DFT results

Crystal, Space group, Theory, Cell volume (Z = 1) [Å³]
Hf3SiC, Pm-3m, PBEsol, 83.87